First-principles data

PBEsol run on GeSiO4 (space group Cmmm) finished: cell volume = 103.5 Å³, number of atoms in the cell = 12, volume per atom = 8.623 Å³
r2SCAN run on HfSn2GeO8 (space group Immm) finished: cell volume = 277.1 Å³, number of atoms in the cell = 24
MACE-MPA-0 (machine-learned potential) run on antiperovskite Sr3NSb (space group Pm-3m) finished: cell volume = 141.3 Å³, number of atoms in the cell = 5
LDA run on K2SnZn2Te4 (space group C2/m) finished: cell volume (Z = 2) = 546.4 Å³, volume per atom = 30.35 Å³
r2SCAN run on TiSi2O6 (space group I4/mmm) finished: cell volume = 814.7 Å³, number of formula units Z = 4
PBEsol run on La3Y3Mg2InAl3 (space group Imm2) finished: cell volume (24 atoms) = 626.0 Å³
PET-MAD-S 1.6 (machine-learned potential) run on IrCuAl2 (space group P4/mmm) finished: cell volume (4 atoms) = 52.94 Å³
PBE run on Ba4B11O20F (space group Cmc21) finished: cell volume (144 atoms) = 1813 Å³, volume per atom = 12.59 Å³
vdW-DF-C09 run on HfW2Si6 (space group C222) finished: cell volume (Z = 2) = 257.5 Å³, volume per atom = 14.30 Å³
r2SCAN run on TaVRuAl (space group F-43m) finished: cell volume (Z = 4) = 240.8 Å³
MACE-MPA-0 (machine-learned potential) run on IrCo5Ag2 (space group Amm2) finished: cell volume = 212.6 Å³, number of atoms in the cell = 16, volume per atom = 13.29 Å³
r2SCAN+rVV10 run on HfSiO4 (space group P63mc) finished: cell volume = 274.5 Å³, number of atoms in the cell = 12
PBEsol run on Zr2TiMoN4 (space group I4/mmm) finished: cell volume (Z = 2) = 171.8 Å³
SevenNet-l3i5 (machine-learned potential) run on Sn4CGe3 (space group P3m1) finished: cell volume = 207.7 Å³, number of atoms in the cell = 8
r2SCAN run on SnGeO4 (space group I-4m2) finished: cell volume = 144.6 Å³, number of atoms in the cell = 12
PET-OMat-S (machine-learned potential) run on GeSi11 (space group C2) finished: cell volume = 495.6 Å³, number of atoms in the cell = 24, volume per atom = 20.65 Å³
r2SCAN run on Sr3Ga2O6 (space group C2/c) finished: cell volume = 861.1 Å³, number of formula units Z = 4, volume per atom = 19.57 Å³
PBEsol run on NbZrO4 (space group P-4m2) finished: cell volume = 63.91 Å³, number of atoms in the cell = 6
r2SCAN run on Rb4Au3Br (space group P4/mmm) finished: cell volume (8 atoms) = 279.8 Å³
PET-OMat-S (machine-learned potential) run on RbBaSb (space group P63/mmc) finished: cell volume = 256.5 Å³, number of formula units Z = 2
PBEsol run on Sc2Pd2Pb (space group P4/mbm) finished: cell volume = 190.4 Å³, number of atoms in the cell = 10
r2SCAN+rVV10 run on K2AgF6 (space group I4/mmm) finished: cell volume = 271.1 Å³, number of atoms in the cell = 18, volume per atom = 15.06 Å³
r2SCAN+rVV10 run on Mn2Rh (space group Cmcm) finished: cell volume (Z = 4) = 164.9 Å³
HSEsol run on Cs2Cu2MgZnTe4 (space group C222) finished: cell volume = 597.0 Å³, number of atoms in the cell = 20
r2SCAN+rVV10 run on SrLaPt (space group Pmmn) finished: cell volume (6 atoms) = 219.4 Å³
r2SCAN+rVV10 run on Tl3BO3 (space group P63/m) finished: cell volume (Z = 2) = 270.2 Å³
OFR2 run on HfIrNi (space group Cmcm) finished: cell volume = 184.2 Å³, number of atoms in the cell = 12, volume per atom = 15.35 Å³
r2SCAN run on B3P2N (space group Cmc21) finished: cell volume (Z = 4) = 232.4 Å³
r2SCAN run on NaUO4 (space group R-3m) finished: cell volume (hexagonal axes, Z = 3) = 240.0 Å³
r2SCAN run on Co2Pt2IrAl (space group P4mm) finished: cell volume (Z = 1) = 80.49 Å³, volume per atom = 13.42 Å³
PET-OMAD-S+D3(BJ) (machine-learned potential) run on ScY2GaN4 (space group R-3m) finished: cell volume (hexagonal axes) = 286.8 Å³, number of atoms in the cell = 24
HISS run on CuGa2AsSe2 (space group I-4m2) finished: cell volume = 264.4 Å³, number of atoms in the cell = 12